First-principles data

| compound | symmetry | functional | result |
|---|---|---|---|
| Ge3Si3N8 | Cc | MS1 | unit cell volume (56 atoms) 639.1 Å³ |
| orthorhombic K₄Nb₉O₁₆ | Fmm2, No. 42 | DFT-LDA | conventional cell volume (Z = 4) 1517 Å³; volume per atom 13.08 Å³ |
| LiBC4N4 | P-43m | r²SCAN | volume of the unit cell (Z = 1) 165.5 Å³ |
| trigonal SrNbBiS₆ | P312, No. 149 | DFT-LDA | cell volume V (9 atoms) 210.5 Å³ |
| W2Pd3Pt3 | C222 | r²SCAN | cell volume 240.5 Å³; number of formula units Z 2 |
| monoclinic WCl₄ | C2/m, No. 12 | rev-vdW-DF2 | conventional cell volume (Z = 4) 462.4 Å³ |
| hexagonal Zn₇V₃O₁₂(SO₄)(OH)₃ | P6₃mc, No. 186 | r²SCAN | unit cell volume 726.0 Å³; number of atoms in the cell 66; volume per atom 11.00 Å³ |
| rock-salt LaAs | Fm-3m | GGA-PBE | cell volume 238.0 Å³; number of formula units Z 4 |
| Ti6TaIr5 | Cmmm | r²SCAN | cell volume (24 atoms) 362.4 Å³ |
| trigonal MgCdZnO₃ | P3m1, No. 156 | GGA-PBEsol | unit cell volume (Z = 1) 64.00 Å³; volume per atom 10.67 Å³ |
| tetragonal MgSc₂SiN₄ | I4̄2m, No. 121 | r²SCAN | unit cell volume (Z = 2) 201.2 Å³ |
| triclinic SiO₂ | P1, No. 1 | PET-MAD-S 1.6+D3(BJ) (machine-learned potential) | unit cell volume 202.6 Å³; number of atoms in the cell 12; volume per atom 16.88 Å³ |